Formula & Symmetry & Case & observed & Theory & Remark & E$_{form}$ [eV/atom] \\
\hline
Zr3SnN & Cmcm & - & - & r2SCAN & - & -1.1 \\
AgMgSe$_4$Sn & Imma & - & - & r²SCAN+rVV10 & - & -0.5 \\
Ag$_3$RuY$_4$ & P4/mmm & - & - & r2SCAN & - & -0.3 \\
Au$_2$Cs$_3$H$_6$K & P$\bar{3}$m1 & - & - & r²SCAN+rVV10 & - & -0.3 \\
Se$_6$Tl$_2$Y$_2$Zr & C2/m & - & - & r²SCAN+rVV10 & - & -1.6 \\
MgIn4Sn3 & Immm & - & - & r2SCAN & - & 0.1 \\
LaZr2Al & Cmcm & - & - & MACE-MPA-0 (machine-learned potential) & - & -0.2 \\
PuSb4O12 & Im-3 & - & - & r²SCAN+U & - & -1.9 \\
CuGaSrZn$_2$ & Imm2 & - & - & r2SCAN & - & -0.3 \\
Cs$_2$LuScTe$_4$ & R$\bar{3}$m & 2/2 superlattice & - & HSE06 & - & -1.5 \\
ScZr$_3$ & Pmm2 & - & - & r2SCAN & - & 0.0 \\
Pb0.867Cu0.133S & Fm-3m & random alloy & - & r²SCAN+rVV10 & The cell didn't keep the structure that is given, since its atoms moved up to 1.4 Å from their sites, so its values are those of a distorted form & -0.6 \\
Tl5Sn3Cl12 & P-62m & - & - & r²SCAN+rVV10 & - & -1.2 \\
Mn$_8$WZr$_3$ & P1 & - & - & r2SCAN & - & 0.0 \\
MnTe2 & P63/mmc & - & MnTe2 (Pa-3): formation enthalpy = -125.6 kJ/mol & r²SCAN+rVV10 & not the ground state & -0.3 \\
Sr5Cu & Cm & - & - & r2SCAN & - & 0.0 \\